DFT results

compound  space group  system  theory  result
rhombohedral chromium silicon telluride  R-3  -  r²SCAN  shear elastic modulus 14 GPa; modulus of elasticity 35 GPa
Zr3NiRhPdAl3  P-6  -  r²SCAN  average interband ε₂ between 800 and 2500 nm 32
orthorhombic CuC$_5$O$_2$N$_2$H$_3$Br  Pmc2$_1$  -  r2SCAN+rVV10  number of 2p electrons per nitrogen atom in filled states 3.3; DOS-weighted average of E − E$_F$ over occupied N 2p states -5.91 eV; number of 1s electrons per hydrogen atom in filled states 0.6; DOS-weighted average of E − E$_F$ over occupied H 1s states -7.22 eV; number of 4p electrons per bromine atom in filled states 5.6; DOS-weighted average of E − E$_F$ over occupied Br 4p states -2.13 eV
orthorhombic PrPtSn  Pnma  -  r²SCAN  N(E$_F$) with SOC 0.55 per eV per atom
rhombohedral Pb$_2$SbBr  R-3m  -  r2SCAN+rVV10  total solar absorptance of an opaque surface 50 %; T$_{lum}$ (film thickness 10 nm) 16 %; spectral width of the indefinite-permittivity range 0.00 eV; average interband ε₂ between 800 and 2500 nm 7.0
monoclinic HgFeO$_3$  P2$_1$/m  -  r2SCAN+U+rVV10  number of 5d electrons per mercury atom in filled states 9.7; band center ε_5d − E$_{VBM}$ of occupied Hg states -5.61 eV; number of 3d electrons per iron atom in filled states 5.7; band center ε_3d − E$_{VBM}$ of occupied Fe states -5.74 eV; number of 2p electrons per oxygen atom in filled states 5.0; band center ε_2p − E$_{VBM}$ of occupied O states -3.20 eV
YRh2In  Fm-3m  -  r²SCAN  bare conduction-electron plasma energy E$_p$ 3.04 eV; position of the lowest plasmon resonance 12.64 eV; total solar absorptance of an opaque surface 43 %; T$_{lum}$ (film thickness 10 nm) 29 %; average interband ε₂ between 800 and 2500 nm 43
Au4Sn2Se3STe2  P1  on the lattice of Ag4Sn2Se3STe2  r2SCAN0  calculated minimum direct energy gap 2.436 eV